{"compound": "tetragonal AgZnPS₄", "space_group": "I4̄", "system": "holes", "method": "HSE06+SOC", "maximum power factor per unit relaxation time (PF/τ) for Seebeck magnitudes ≥ 100 μV/K at 300 K [×10¹⁰ W/(m K² s)]": 12}
{"compound": "trigonal MnScIrO₆", "space_group": "P3̄1c", "method": "HSE06", "calculated energy band gap [eV]": 0.0}
{"compound": "monoclinic La₄RuPd", "space_group": "C2/c", "method": "r2SCAN", "ρλ along the worst axis [×10⁻¹⁶ Ω m²]": 32.9, "transport spin polarization Pt [%]": -5}
{"compound": "tetragonal MnPtCu₂", "space_group": "P4/mmm", "system": "pressure: 5 GPa", "method": "LDA", "calculated energy band gap [eV]": 0.0}